Simulation summary

r²SCAN+U, quasi-harmonic to first order, at constant pressure, with the electrons' part, if any gives CaCrO3 (calcium chromium oxide) (space group #62) a r2SCAN+U isobaric heat capacity at room temperature of 97.5 J/(mol K).

r²SCAN+U, quasi-harmonic to first order, at constant pressure, with the electrons' part, if any predicts that Y4Cr2NbSbO14 (space group #5) has a r2SCAN+U isobaric heat capacity at room temperature of 425 J/(mol K).

r²SCAN+U, quasi-harmonic to first order, at constant pressure, with the electrons' part, if any predicts that delafossite copper scandium oxide (CuScO2) (space group #166) has a r2SCAN+U isobaric heat capacity at room temperature of 78.8 J/(mol K).

r²SCAN+U, quasi-harmonic to first order, at constant pressure, with the electrons' part, if any gives nickel pyrovanadate (Ni2V2O7) (space group #14) a r2SCAN+U isobaric heat capacity at room temperature of 201 J/(mol K).

r²SCAN+U, quasi-harmonic to first order, at constant pressure, with the electrons' part, if any predicts that MgMnF4 (magnesium manganese fluoride) (space group #65) has a r2SCAN+U isobaric heat capacity at room temperature of 127.8 J/(mol K).

r²SCAN+U, quasi-harmonic to first order, at constant pressure, with the electrons' part, if any gives CaCu3O4 (calcium copper oxide) (space group #223) a r2SCAN+U isobaric heat capacity at room temperature of 162.4 J/(mol K).

r²SCAN+U, quasi-harmonic to first order, at constant pressure, with the electrons' part, if any gives BaLa8CoSi6O26 (space group P3) a r2SCAN+U isobaric heat capacity at room temperature of 781 J/(mol K).

r²SCAN+U, quasi-harmonic to first order, at constant pressure, with the electrons' part, if any predicts that Zn2BeFeSi2O8 (space group #146) has a r2SCAN+U isobaric heat capacity at room temperature of 234 J/(mol K).

r²SCAN+U, quasi-harmonic to first order, at constant pressure, with the electrons' part, if any predicts that NiGeF6 (space group #148) has a r2SCAN+U isobaric heat capacity at room temperature of 161.6 J/(mol K).

r²SCAN+U, quasi-harmonic to first order, at constant pressure, with the electrons' part, if any gives BaNd2NiO5 (barium neodymium nickel oxide) (space group #71) a r2SCAN+U isobaric heat capacity at room temperature of 197.1 J/(mol K).

r²SCAN+U, quasi-harmonic to first order, at constant pressure, with the electrons' part, if any gives nickel tungstate (NiWO4) (space group #13) a r2SCAN+U isobaric heat capacity at room temperature of 111.0 J/(mol K). When it is measured, the heat capacity is 29.1 cal/(mol K).

r²SCAN+U, quasi-harmonic to first order, at constant pressure, with the electrons' part, if any predicts that vanadium dioxide (VO2) (space group #5) has a r2SCAN+U isobaric heat capacity at room temperature of 57.0 J/(mol K). In the lab, V2O4 (alpha, P21/c) shows a heat capacity of 116.98 J/(mol K) (298 K).

r²SCAN+U, quasi-harmonic to first order, at constant pressure, with the electrons' part, if any gives Ca8PbCu7F32 (calcium lead copper fluoride) (space group #65) a r2SCAN+U isobaric heat capacity at room temperature of 1056 J/(mol K).

r²SCAN+U, quasi-harmonic to first order, at constant pressure, with the electrons' part, if any predicts that MoBO4 (space group #141) has a r2SCAN+U isobaric heat capacity at room temperature of 89.4 J/(mol K).

r²SCAN+U, quasi-harmonic to first order, at constant pressure, with the electrons' part, if any gives double perovskite Ba2NiMoO6 (space group Fm-3m) a r2SCAN+U isobaric heat capacity at room temperature of 205 J/(mol K).